Calculated properties

Crystal; Symmetry; Case; Functional; Remark; Largest shift of a host atom [Å]
CoCrFeO4; Imma, no. 74; neutral interstitial O, supercell size: 28 atoms; r²SCAN; not the ground state; 0.761
2H-SnS2; P-3m1, no. 164; neutral H interstitial defect, supercell size: 27 atoms; r2SCAN+D3(BJ); -; 0.193